## K6PtAs2 [R-3m]
r²SCAN+rVV10 results
ε″ (interband, 3 eV): 5.1
ε″ (interband, 5 eV): 4.9